DFT results

[HSE06 hybrid DFT] Mg2AsCl in P4/mmm: volume of the unit cell (4 atoms) = 80.65 Å³
[r2SCAN+rVV10] SrAuBi3 in Pmn21: cell volume V (Z = 2) = 313.2 Å³
[DFT (PBEsol)] TiSi3C4 in P-4m2: volume of the unit cell (8 atoms) = 87.76 Å³
[DFT (PBEsol)] L12 TiZn3: cell volume (4 atoms) = 57.49 Å³